BaTcSiO<sub>5</sub> [Pnnm] / r2SCAN / largest atomic moment 1.52 μB / magnetisation 0.00 T / lead of parallel spins over the best other order -251 meV per magnetic atom
UBaRb2Se4 [P2/m] / r2SCAN+rVV10 shifted to the HSE06 gap / refractive index at long wavelengths 2.10 / electronic permittivity 4.41 / refractive index at 589 nm 2.20 / birefringence at long wavelengths 0.140 / birefringence at 589 nm 0.185 / onset of direct absorption at 1 per μm 2.64 eV
Na2ZnP2O7 [P42/mnm] / r2SCAN (remark: has imaginary modes; without LO-TO splitting) / top optical phonon 1241 cm⁻¹
K<sub>6</sub>O<sub>2</sub>IBr [P4/mmm] / r2SCAN+rVV10 / energy above hull 2 meV/atom / cohesive energy 2.90 eV/atom / density 2.80 g/cm³ / formation energy with spin-orbit coupling -1.477 eV/atom
Sc2WTe5 [P1] / r2SCAN+rVV10 / density 6.63 g/cm³ / energy above competing phases 62 meV/atom / cohesive energy 4.55 eV/atom / states at Fermi level 0.23 per eV per atom
CrNiRh<sub>2</sub> [I4/mmm] / r2SCAN / quadrupole coupling size (Ni) 6.91 MHz / highest NQR line (Ni) 3.60 MHz / field gradient Vzz (Rh) 1.57 ×10²¹ V/m² / field gradient's asymmetry (Rh) 0.22
BaPtAuIn [R3m] / r2SCAN+SOC / energy of formation -0.70 eV per atom
Ta<sub>5</sub>W<sub>4</sub>Cr [P4/mmm] / r2SCAN / nearest neighbours (Ta–Cr) 2.73 Å / nearest neighbours (Ta–W) 2.78 Å
LiAgGa<sub>2</sub>S<sub>4</sub> [I-42m], ε<sub>biax</sub> = +2.4% in the (001) plane / evGW0@r2SCAN / calculated band gap 2.83 eV
MgZn<sub>2</sub>Ga<sub>3</sub> [Cmmm] / PBEsol+D3(BJ) / energy of formation -0.06 eV per atom
Pt<sub>2</sub>NiSn [I4/mmm] / r2SCAN / states at Fermi level with spin-orbit coupling 0.41 per eV per atom
Ba<sub>5</sub>Al<sub>6</sub> [P-6m2] / r2SCAN / nearest neighbours (Al–Al) 2.71 Å / nearest neighbours (Ba–Al) 3.49 Å